Computed values

AlLuO$_{3}$ [P$\bar{6}$m2] / SevenNet-l3i5 (machine-learned potential) / unit-cell volume (Z = 1): 70.85 Å³ / volume per atom: 14.17 Å³
YTaN2 [P63/mmc] / r2SCAN / volume of the unit cell: 96.48 Å³ / number of atoms in the cell: 8 / volume per atom: 12.06 Å³
Cu2MnSnS4 [Aem2] / r2SCAN / conventional cell volume (32 atoms): 654.7 Å³
delta-tungsten carbide / optB86b-vdW / unit cell volume: 20.88 Å³ / number of atoms in the cell: 2
Cs$_{2}$SrH$_{4}$ [I4/mmm] / sX-LDA / volume of the unit cell (14 atoms): 337.2 Å³
Sn$_{5}$PbS$_{4}$Se$_{2}$ [Amm2] / MACE-MPA-0 (machine-learned potential) / cell volume (24 atoms): 637.5 Å³
In$_{2}$B$_{3}$P$_{2}$Sb$_{3}$ [Imm2] / HSE06 / cell volume V: 437.4 Å³ / number of formula units Z: 2
NbZn$_{2}$Ga [P4/mmm] / r2SCAN / unit cell volume (Z = 1): 59.88 Å³ / volume per atom: 14.97 Å³
Ba4MnNbO8 [Cmmm] / PBE+U / cell volume V (28 atoms): 455.6 Å³
TiSi$_{3}$ [P$\bar{1}$] / r2SCAN / unit cell volume (Z = 20): 1233 Å³
lead(IV) sulfide (PbS$_{2}$) [P4$_{2}$/mnm] / PBEsol / volume of the unit cell: 156.4 Å³ / number of formula units Z: 2
Ta$_{3}$Nb$_{2}$WC$_{6}$ [P3m1] / PET-OMat-S (machine-learned potential) / unit cell volume (12 atoms): 134.0 Å³